DFT results

orthorhombic CoLa2O4 [Cmce] by r²SCAN+U → unit cell volume (Z = 4) 390.0 Å³, volume per atom 13.93 Å³